Calculated properties

Crystal, Theory, Remark, Material density [g/cc]
"SiAlOxNy glass (Si:Al = 89:11, O:N = 65:35)", r2SCAN+rVV10, a learned potential made the glass, 2.63